[DFT-r2SCAN] Ba2CaPt4In3 (P-4m2): Ba 5d PDOS at E_F (states/eV/Ba atom) = 0.53, Ca 3d PDOS at E_F (states/eV/Ca atom) = 0.32, Pt 5d PDOS at E_F (states/eV/Pt atom) = 0.25, In 5s PDOS at E_F (states/eV/In atom) = 0.098, In 5p PDOS at E_F (states/eV/In atom) = 0.60
[DFT-r2SCAN] MnFeNiAl (F-43m): Mn 3d PDOS at E_F (states/eV/Mn atom) = 0.43, Fe 3d PDOS at E_F (states/eV/Fe atom) = 0.88, Ni 3d PDOS at E_F (states/eV/Ni atom) = 0.24, Al 3p PDOS at E_F (states/eV/Al atom) = 0.17
[DFT-r2SCAN] SrNiRhAl5 (Imm2): Sr 4d PDOS at E_F (states/eV/Sr atom) = 0.36, Ni 3d PDOS at E_F (states/eV/Ni atom) = 0.35, Rh 4d PDOS at E_F (states/eV/Rh atom) = 0.40, Al 3p PDOS at E_F (states/eV/Al atom) = 0.33
[r2SCAN+U] cubic strontium titanium tantalum oxide Sr4Ti3TaO12 (No. 229): Sr 4d PDOS at E_F (states/eV/Sr atom) = 0.022, Ti 3d PDOS at E_F (states/eV/Ti atom) = 0.78, Ta 5d PDOS at E_F (states/eV/Ta atom) = 0.39, O 2p PDOS at E_F (states/eV/O atom) = 0.016
[DFT-r2SCAN] tetragonal CeB2C2 (No. 127): Ce 5d PDOS at E_F (states/eV/Ce atom) = 0.36, Ce 4f PDOS at E_F (states/eV/Ce atom) = 1.13, B 2p PDOS at E_F (states/eV/B atom) = 0.089, C 2p PDOS at E_F (states/eV/C atom) = 0.052
[DFT-r2SCAN] hexagonal titanium tantalum boride TiTa2B6 (No. 191): Ti 3d PDOS at E_F (states/eV/Ti atom) = 0.66, Ta 5d PDOS at E_F (states/eV/Ta atom) = 0.47, B 2p PDOS at E_F (states/eV/B atom) = 0.074
[DFT-r2SCAN] tetragonal Mg-Ta-Rh compound MgTa2Rh3 (No. 123): Ta 5d PDOS at E_F (states/eV/Ta atom) = 1.16, Rh 4d PDOS at E_F (states/eV/Rh atom) = 0.47
[DFT-r2SCAN] cubic Pd-Au-Zn-In compound PdAuZnIn (No. 216): Pd 4d PDOS at E_F (states/eV/Pd atom) = 0.19, Au 5d PDOS at E_F (states/eV/Au atom) = 0.070, Zn 3d PDOS at E_F (states/eV/Zn atom) = 0.006, In 5s PDOS at E_F (states/eV/In atom) = 0.086, In 5p PDOS at E_F (states/eV/In atom) = 0.39
[DFT-r2SCAN] Ti3GeO (Cmcm): Ti 3d PDOS at E_F (states/eV/Ti atom) = 0.69, Ge 4s PDOS at E_F (states/eV/Ge atom) = 0.006, Ge 4p PDOS at E_F (states/eV/Ge atom) = 0.079, O 2p PDOS at E_F (states/eV/O atom) = 0.055
[DFT-r2SCAN] cubic Hf-Ir-Ga compound Hf4Ir7Ga6 (No. 229): Hf 5d PDOS at E_F (states/eV/Hf atom) = 0.60, Ir 5d PDOS at E_F (states/eV/Ir atom) = 1.01, Ga 4s PDOS at E_F (states/eV/Ga atom) = 0.010, Ga 4p PDOS at E_F (states/eV/Ga atom) = 0.31
[DFT-r2SCAN] cubic cobalt beryllium germanide Co2BeGe (No. 225): Co 3d PDOS at E_F (states/eV/Co atom) = 0.44, Ge 4s PDOS at E_F (states/eV/Ge atom) = 0.008, Ge 4p PDOS at E_F (states/eV/Ge atom) = 0.11
[DFT-r2SCAN] monoclinic Mn-Al compound Mn2Al5 (No. 12): Mn 3d PDOS at E_F (states/eV/Mn atom) = 0.65, Al 3p PDOS at E_F (states/eV/Al atom) = 0.18
[DFT-r2SCAN] Y2Au2Zn3 (C2/m): Y 4d PDOS at E_F (states/eV/Y atom) = 0.90, Au 5d PDOS at E_F (states/eV/Au atom) = 0.058, Zn 3d PDOS at E_F (states/eV/Zn atom) = 0.007
[DFT-r2SCAN] orthorhombic Sc-Hf-Zr compound Sc3Hf2Zr3 (No. 71): Sc 3d PDOS at E_F (states/eV/Sc atom) = 0.99, Hf 5d PDOS at E_F (states/eV/Hf atom) = 1.13, Zr 4d PDOS at E_F (states/eV/Zr atom) = 1.55
[DFT-r2SCAN] hexagonal sodium lithium ruthenium oxide NaLi2Ru6O12 (No. 174): Ru 4d PDOS at E_F (states/eV/Ru atom) = 0.78, O 2p PDOS at E_F (states/eV/O atom) = 0.15
[DFT-r2SCAN] Sc6FeS2 (P-62m): Sc 3d PDOS at E_F (states/eV/Sc atom) = 1.03, Fe 3d PDOS at E_F (states/eV/Fe atom) = 0.55, S 3p PDOS at E_F (states/eV/S atom) = 0.039
[DFT-r2SCAN] tetragonal Ta-Mo-Cr compound Ta4MoCr (No. 123): Ta 5d PDOS at E_F (states/eV/Ta atom) = 0.60, Mo 4d PDOS at E_F (states/eV/Mo atom) = 0.75, Cr 3d PDOS at E_F (states/eV/Cr atom) = 0.99
[r2SCAN+rVV10] Ca5Ag2N2 (C2/m): Ca 3d PDOS at E_F (states/eV/Ca atom) = 0.17, Ag 4d PDOS at E_F (states/eV/Ag atom) = 0.014, N 2p PDOS at E_F (states/eV/N atom) = 0.16
[DFT-r2SCAN] rhombohedral Ag-Au-Ga compound AgAu8Ga6 (No. 148): Ag 4d PDOS at E_F (states/eV/Ag atom) = 0.044, Au 5d PDOS at E_F (states/eV/Au atom) = 0.079, Ga 4s PDOS at E_F (states/eV/Ga atom) = 0.10, Ga 4p PDOS at E_F (states/eV/Ga atom) = 0.31
[DFT-r2SCAN] hexagonal V6Ge2B (No. 189): V 3d PDOS at E_F (states/eV/V atom) = 0.78, Ge 4s PDOS at E_F (states/eV/Ge atom) = 0.008, Ge 4p PDOS at E_F (states/eV/Ge atom) = 0.12, B 2p PDOS at E_F (states/eV/B atom) = 0.065
[DFT-r2SCAN] cubic ordered Cu2In0.5Al0.5 (No. 216): Cu 3d PDOS at E_F (states/eV/Cu atom) = 0.086, In 5s PDOS at E_F (states/eV/In atom) = 0.044, In 5p PDOS at E_F (states/eV/In atom) = 0.30, Al 3p PDOS at E_F (states/eV/Al atom) = 0.28
[DFT-r2SCAN] SrPt2Al2 (P4/nmm): Sr 4d PDOS at E_F (states/eV/Sr atom) = 0.42, Pt 5d PDOS at E_F (states/eV/Pt atom) = 0.28, Al 3p PDOS at E_F (states/eV/Al atom) = 0.48
[DFT-r2SCAN] orthorhombic calcium rhodium phosphide Ca3Rh6P5 (No. 59): Ca 3d PDOS at E_F (states/eV/Ca atom) = 0.29, Rh 4d PDOS at E_F (states/eV/Rh atom) = 0.60, P 3p PDOS at E_F (states/eV/P atom) = 0.38
[DFT-r2SCAN] Ba2Cu3Al5 (Ibam): Ba 5d PDOS at E_F (states/eV/Ba atom) = 0.69, Cu 3d PDOS at E_F (states/eV/Cu atom) = 0.11, Al 3p PDOS at E_F (states/eV/Al atom) = 0.60
[DFT-r2SCAN] orthorhombic Pd-Au compound Pd3Au (No. 44): Pd 4d PDOS at E_F (states/eV/Pd atom) = 1.23, Au 5d PDOS at E_F (states/eV/Au atom) = 0.23
[DFT-r2SCAN] YNi2 (P6/mmm): Y 4d PDOS at E_F (states/eV/Y atom) = 0.33, Ni 3d PDOS at E_F (states/eV/Ni atom) = 0.23
[DFT-r2SCAN] B2 RhZn: Rh 4d PDOS at E_F (states/eV/Rh atom) = 0.69, Zn 3d PDOS at E_F (states/eV/Zn atom) = 0.023
[DFT-r2SCAN] rhombohedral Mg-Ag compound Mg4Ag3 (No. 148): Ag 4d PDOS at E_F (states/eV/Ag atom) = 0.023
[r2SCAN+rVV10] tetragonal strontium silver antimonide SrAg2Sb2 (No. 129): Sr 4d PDOS at E_F (states/eV/Sr atom) = 0.15, Ag 4d PDOS at E_F (states/eV/Ag atom) = 0.069, Sb 5s PDOS at E_F (states/eV/Sb atom) = 0.032, Sb 5p PDOS at E_F (states/eV/Sb atom) = 0.42
[DFT-r2SCAN] V3Sb2S6 (P63/mcm): Sb 5s PDOS at E_F (states/eV/Sb atom) = 0.033, Sb 5p PDOS at E_F (states/eV/Sb atom) = 0.18, V 3d PDOS at E_F (states/eV/V atom) = 0.64, S 3p PDOS at E_F (states/eV/S atom) = 0.049
[DFT-r2SCAN] hexagonal manganese gold nitride Mn2AuN (No. 194): Mn 3d PDOS at E_F (states/eV/Mn atom) = 0.36, Au 5d PDOS at E_F (states/eV/Au atom) = 0.093, N 2p PDOS at E_F (states/eV/N atom) = 0.28
[DFT-r2SCAN] Y2Pt8B (Amm2): Y 4d PDOS at E_F (states/eV/Y atom) = 0.24, Pt 5d PDOS at E_F (states/eV/Pt atom) = 0.35, B 2p PDOS at E_F (states/eV/B atom) = 0.23